Simulation summary

r2SCAN gives IrPd12Pt3 intermetallic (P4/mmm, tetragonal) a states at the Fermi level per eV per atom of its element (Ir 5d) of 2.42, a states at the Fermi level per eV per atom of its element (Pd 4d) of 1.34 and a states at the Fermi level per eV per atom of its element (Pt 5d) of 1.56.
r2SCAN gives Zr6InBi2 intermetallic (P-62m, hexagonal) a states at the Fermi level per eV per atom of its element (Zr 4d) of 0.45, a states at the Fermi level per eV per atom of its element (In 5s) of 0.008, a states at the Fermi level per eV per atom of its element (In 5p) of 0.064, a states at the Fermi level per eV per atom of its element (Bi 6s) of 0.002 and a states at the Fermi level per eV per atom of its element (Bi 6p) of 0.074.
r2SCAN gives Mg4RuGa5 (I4mm) a states at the Fermi level per eV per atom of its element (Ru 4d) of 0.19, a states at the Fermi level per eV per atom of its element (Ga 4s) of 0.040 and a states at the Fermi level per eV per atom of its element (Ga 4p) of 0.17.
r2SCAN gives SrAu3Ga3 intermetallic (Pmmn, orthorhombic) a states at the Fermi level per eV per atom of its element (Sr 4d) of 0.34, a states at the Fermi level per eV per atom of its element (Au 5d) of 0.089, a states at the Fermi level per eV per atom of its element (Ga 4s) of 0.10 and a states at the Fermi level per eV per atom of its element (Ga 4p) of 0.37.
r2SCAN predicts that scandium iron silicide (Sc2Fe3Si) (R-3m, rhombohedral) has a states at the Fermi level per eV per atom of its element (Sc 3d) of 0.45, a states at the Fermi level per eV per atom of its element (Fe 3d) of 0.49 and a states at the Fermi level per eV per atom of its element (Si 3p) of 0.15.
r2SCAN predicts that lanthanum magnesium phosphide (La6Mg23P) (Fm-3m, cubic) has a states at the Fermi level per eV per atom of its element (La 5d) of 1.79, a states at the Fermi level per eV per atom of its element (La 4f) of 0.11 and a states at the Fermi level per eV per atom of its element (P 3p) of 0.061.
r2SCAN gives Sc2Ir3Al (P63/mmc) a states at the Fermi level per eV per atom of its element (Sc 3d) of 0.26, a states at the Fermi level per eV per atom of its element (Ir 5d) of 0.41 and a states at the Fermi level per eV per atom of its element (Al 3p) of 0.25.
r2SCAN predicts that Sc5Rh4Ga intermetallic (P4/mmm, tetragonal) has a states at the Fermi level per eV per atom of its element (Sc 3d) of 0.28, a states at the Fermi level per eV per atom of its element (Rh 4d) of 0.26, a states at the Fermi level per eV per atom of its element (Ga 4s) of 0.036 and a states at the Fermi level per eV per atom of its element (Ga 4p) of 0.23.